Simulation summary

PET-OMAD-S (machine-learned potential) run on AlInN2 (space group I-42d) finished: volume of the unit cell (16 atoms) = 203.8 Å³, volume per atom = 12.74 Å³
MACE-MPA-0 (machine-learned potential) run on AuScTe2 (space group R3m) finished: unit cell volume (hexagonal axes, Z = 3) = 352.7 Å³, volume per atom = 29.39 Å³
GGA-PBEsol run on PbInSb (space group P3m1) finished: volume of the unit cell = 89.53 Å³, number of formula units Z = 1, volume per atom = 29.84 Å³
r²SCAN run on Co3Mg2Si (space group P63/mmc) finished: conventional cell volume = 158.3 Å³, number of formula units Z = 2, volume per atom = 13.19 Å³
r²SCAN run on ZnPt5Sc2 (space group Pbam) finished: unit cell volume (Z = 2) = 250.2 Å³, volume per atom = 15.64 Å³
r²SCAN+rVV10 run on AlIn2Zn4Li3S10 (space group P1) finished: cell volume = 409.8 Å³, number of atoms in the cell = 20
PET-MAD-S 1.6 (machine-learned potential) run on TiZr3N4 (space group P4/mmm) finished: unit-cell volume (8 atoms) = 92.84 Å³, volume per atom = 11.60 Å³
GGA-PBEsol run on GeSi3 (space group P3m1) finished: cell volume V (4 atoms) = 82.36 Å³
GFN1-xTB (tight binding) run on AlNb15 (space group Pm-3m) finished: volume of the unit cell = 293.1 Å³, number of atoms in the cell = 16
r²SCAN+rVV10 run on ZrSb (space group Fm-3m) finished: unit-cell volume (8 atoms) = 197.5 Å³, volume per atom = 24.69 Å³
PBE+U run on CrMn5O8 (space group P1) finished: unit cell volume (Z = 1) = 162.5 Å³
optB86b-vdW run on SiH3Cl (space group Cmc21) finished: cell volume = 317.4 Å³, number of formula units Z = 4
r²SCAN+D4 run on ZnAs2O3Cl2 (space group P212121) finished: cell volume V = 567.0 Å³, number of formula units Z = 4
HSE run on Sn2Co3Sc2 (space group Cm) finished: unit-cell volume = 225.2 Å³, number of atoms in the cell = 14
AM05 run on SnGaPu (space group P6/mmm) finished: cell volume V (Z = 2) = 131.8 Å³
r²SCAN run on CsCl-type CoFe finished: cell volume V (Z = 1) = 22.86 Å³